First-principles data

Q: What does r²SCAN give for BaSiBO$_4$F (#14)?
A: The total magnetic moment is 0.00 μB per formula unit.

Q: What does r2SCAN+rVV10 give for Na$_4$TlCl$_5$ (#12)?
A: The total magnetic moment is 0.00 μB per formula unit.

Q: What does r²SCAN give for TaSi$_3$ (#21)?
A: The total magnetic moment is 0.00 μB per formula unit.

Task: estimate the r2SCAN+U result for Sr$_3$Ti$_5$O$_{12}$ (#15).
Answer: total magnetic moment 0.00 μB per formula unit

Task: estimate the SOGGA result for SmSeF (R-3m) (remark: another spin order may be lower).
Answer: total magnetic moment 5.00 μB per formula unit

Task: estimate the PBE result for hexagonal GdCl$_3$.
Answer: total magnetic moment 7.0 μB per formula unit

Q: What does r2SCAN+rVV10 give for ZnN$_2$O$_2$F$_4$ (#14)?
A: The total magnetic moment is 0.00 μB per formula unit.

Task: estimate the r2SCAN+U result for CsCu$_2$VO$_4$ (#122).
Answer: total magnetic moment 0.00 μB per formula unit

Task: estimate the r²SCAN result for RaHBr (#187).
Answer: total magnetic moment 0.00 μB per formula unit

Q: What does PBE+U give for AgBiMn$_2$O$_6$ (#65) (remark: another spin order may be lower)?
A: The total magnetic moment is 6.0 μB per formula unit.

Task: estimate the PBEsol result for YFeH$_3$ (#63) (remark: the magnetic order is undecided).
Answer: total magnetic moment 0.00 μB per formula unit

Q: What does r2SCAN+rVV10 give for RbAl$_2$AsO$_6$ (#162)?
A: The total magnetic moment is 0.00 μB per formula unit.

Q: What does BEEF-vdW give for Hf2Fe2Ir4Co3NiGa4 (Fmm2) (remark: another spin order may be lower)?
A: The total magnetic moment is 7.20 μB per formula unit.

Task: estimate the PBE result for Dy$_2$O$_2$ICl (#63) (remark: 4f moments left out).
Answer: total magnetic moment 0.00 μB per formula unit

Q: What does r²SCAN give for YPtIn$_4$ (#63)?
A: The total magnetic moment is 0.00 μB per formula unit.

Q: What does r²SCAN give for TaMoC (#12)?
A: The total magnetic moment is 0.00 μB per formula unit.

Task: estimate the HSE06+D3 result for CuHg2GaTe4 (I-42m).
Answer: total magnetic moment 0.00 μB per formula unit

Task: estimate the PBEsol result for YCo$_2$Cu$_3$ (#191).
Answer: total magnetic moment 1.89 μB per formula unit

Q: What does r2SCAN+rVV10 give for Ca$_5$Sn$_2$As$_6$ (#55)?
A: The total magnetic moment is 0.00 μB per formula unit.

Task: estimate the PBE result for Hf10CoBi4Sb (I422) (remark: another spin order may be lower).
Answer: total magnetic moment 1.07 μB per formula unit

Task: estimate the r²SCAN result for Pb$_2$MnNbO$_6$ (#11) (remark: another spin order may be lower).
Answer: total magnetic moment 4.0 μB per formula unit

Q: What does r²SCAN give for Ta$_2$Fe$_4$GaAl (#123)?
A: The total magnetic moment is 0.00 μB per formula unit.

Q: What does HSE06 give for Sr2RhCoN (P4/mmm) (remark: another spin order may be lower)?
A: The total magnetic moment is 1.90 μB per formula unit.

Task: estimate the r²SCAN result for VSiAs (#129).
Answer: total magnetic moment 0.00 μB per formula unit